DFT results

orthorhombic Ir₂Rh₃Sr₂B₄ in Cmmm, orthorhombic by r2SCAN -> net spin moment 0.00 μB per atom
orthorhombic Rh₅CoTa₆ in Immm, orthorhombic by r2SCAN -> net spin moment 0.03 μB per atom
orthorhombic AuMnKS₂ in Cmme, orthorhombic by r2SCAN+rVV10 -> net spin moment 0.00 μB per atom
triclinic VPdCaO₅ in P1̄, triclinic by r2SCAN -> net spin moment 0.00 μB per atom
Fe(SO4)(OH) in P-1 by r2SCAN+U+rVV10 -> net spin moment 0.00 μB per atom
tetragonal Al₄Co₅V in P4/mmm, tetragonal by r2SCAN -> net spin moment 0.00 μB per atom
tetragonal nickel thiogallate in I4̄, tetragonal by PBEsol -> net spin moment 0.28 μB per atom
trigonal Ti₂Sc₂KB₆O₂ in P3̄m1, trigonal by r2SCAN -> net spin moment 0.00 μB per atom
RhVO4 in P21 by r2SCANh -> net spin moment 0.00 μB per atom
orthorhombic copper(II) metasilicate in Pbcn, orthorhombic by r2SCAN+U (remark: the magnetic order is undecided) -> net spin moment 0.00 μB per atom
monoclinic VPuKO₅ in C2/c, monoclinic by r2SCAN+U -> net spin moment 0.50 μB per atom
La4RhBr5 in C2/m by r2SCAN+rVV10 -> net spin moment 0.00 μB per atom
orthorhombic Co₆WTa in Pmm2, orthorhombic, (001)-plane biaxial strain: +2%, cell clamped out of plane by PBEsol -> net spin moment 0.34 μB per atom
Y8Ir in P-62m by r2SCAN -> net spin moment 0.22 μB per atom
tetragonal GaInCuAgS₄ in I4̄, tetragonal by r2SCAN -> net spin moment 0.00 μB per atom
Zr6Cu7Zn16 in Fm-3m by r2SCAN -> net spin moment 0.00 μB per atom
tetragonal Pa₄LiO₁₀ in I4/m, tetragonal by r2SCAN -> net spin moment 0.07 μB per atom
stannite Cu2ZnGeS4 in I-42m by HSE06 -> net spin moment 0.00 μB per atom
trigonal CoGeRuO₆ in P3̄1c, trigonal by r2SCAN+U -> net spin moment 0.11 μB per atom
orthorhombic FeAsSe in Pmn2₁, orthorhombic by r2SCAN -> net spin moment 0.00 μB per atom
monoclinic MnMgAg₂O₄ in P2/m, monoclinic by r2SCAN+U -> net spin moment 0.00 μB per atom
trigonal VBaRbF₆ in P3m1, trigonal by r2SCAN+U -> net spin moment 0.22 μB per atom
CrAlMgO₄ spinel in Imma, orthorhombic by HSE06 -> net spin moment 0.00 μB per atom
cubic Al₅Sc₃O₁₂ in Ia3̄d, cubic by r2SCAN0 -> net spin moment 0.00 μB per atom